DFT (PBEsol) run on Pd2AuTl in P42/mmc (remark: doubtful) finished: relative energy vs. Fm-3m ordering = 31.03 meV/atom